{"formula": "orthorhombic RbO2Cl", "sg": "No. 63", "case": "on the lattice of KO2Cl", "xc": "HSE06+BSE", "binding energy of the lowest direct exciton [eV]": 3.129, "energy of the lowest bright exciton [eV]": 3.885}
{"formula": "Mg4Se3S", "sg": "Pmn21", "case": "(110) surface, ending in MgSe over MgSe and MgSe", "xc": "r2SCAN+rVV10", "outer atoms move out from slab middle (Mg) [Å]": -0.43, "outer atoms move out from slab middle (Se) [Å]": 0.12}
{"formula": "ScAg2In", "sg": "Fm-3m", "xc": "r2SCAN meta-GGA", "phonon-limited resistivity at 300 K [μΩ cm]": 20}
{"formula": "Hf3Nb5Ru4", "sg": "I4/mmm", "xc": "r2SCAN meta-GGA", "lowest optical phonon at the zone centre (negative if imaginary) [cm⁻¹]": 78.14}